First-principles data

## GeNiS3 [Amm2]
r²SCAN+rVV10 results
electron effective mass: 0.80 m_e

## C7H5AgN4 [P2_1/c]
r²SCAN+rVV10 results
electron effective mass: 2.10 m_e

## magnesium scandium aluminum telluride MgScAlTe4 [I-4]
r²SCAN results
electron effective mass: 0.57 m_e

## lithium lead fluoride LiPbF3 [R3m]
r²SCAN results
electron effective mass: 0.43 m_e